cubic AlP (100)/tetragonal Cu2ZnSiTe4 (001) interface | r2SCAN+rVV10 | interfacial work of separation 0.735 J/m2 | shortest film–substrate distance 2.19 angstrom | potential step due to the interface dipole 0.249 eV
Ag2Mg (space group I4/mmm, #139) | r²SCAN | enthalpy of formation -0.14 eV atom⁻¹